DFT results

With r²SCAN, we obtain for intermetallic ScAgAuZn (space group F4̄3m) an electrons per atom (filled shells, Sc 3d) of 2.1, a band centre from the Fermi level (filled shells, Sc 3d) of -2.35 eV, an electrons per atom (filled shells, Ag 4d) of 9.8, a band centre from the Fermi level (filled shells, Ag 4d) of -5.38 eV, an electrons per atom (filled shells, Au 5d) of 9.6 and a band centre from the Fermi level (filled shells, Au 5d) of -5.10 eV.